Ga4Sr3O9 in P-1 was studied in DFT-r2SCAN, where its unit cell volume (32 atoms) equals 484.5 Å³. Within DFT-PBEsol, Ni3Sn4 in C2/m is found to have a volume of the conventional unit cell of 244.2 Å³ and a number of formula units Z of 2. Within r2SCAN+rVV10, Fe6Ta3ZrHf2 in Cmmm is found to have a conventional cell volume of 356.9 Å³ and a number of atoms in the cell of 24. Within BEEF-vdW, SnBiSe3 in R-3 is found to have a unit cell volume (hexagonal axes, 30 atoms) of 991.0 Å³. Within DFT-PBE, B1 lead monosulfide is found to have a cell volume V of 219.4 Å³ and a number of atoms in the cell of 8. NiAg in P4/mmm was studied in DFT-PBEsol, where its unit cell volume (2 atoms) equals 26.88 Å³. Within DFT-r2SCAN, NdB2C in P42/mbc is found to have a unit cell volume (32 atoms) of 378.2 Å³. Within DFT-HSE06, CdScNaF6 in P3 is found to have a volume of the conventional unit cell (Z = 1) of 101.0 Å³. Within DFT-r2SCAN, spinel Co2CuSe4 in Fd-3m is found to have a volume of the unit cell (56 atoms) of 986.2 Å³. NaRuO2F2 in P-421c was studied in DFT-r2SCAN, where its cell volume V (Z = 4) equals 291.4 Å³. Within DFT-r2SCAN, WZrC2 in P63/mmc is found to have a volume of the conventional unit cell of 91.28 Å³ and a number of formula units Z of 2. Within PET-OMat-S (machine-learned potential), Al8As5Sb3 in Cm is found to have a unit-cell volume (32 atoms) of 830.4 Å³ and a volume per atom of 25.95 Å³. Within DFT-PBEsol, AlGaSb2 in Pmm2 is found to have a unit-cell volume of 347.6 Å³ and a number of formula units Z of 3. W2TeSe3 in P-6m2 was studied in r2SCAN+rVV10, where its cell volume equals 261.8 Å³ and its number of formula units Z equals 2. Within LAK, body-centered cubic gold is found to have a volume of the conventional unit cell (2 atoms) of 38.69 Å³. Within PBE+D3, B3 aluminium arsenide is found to have a unit cell volume of 185.2 Å³ and a number of formula units Z of 4.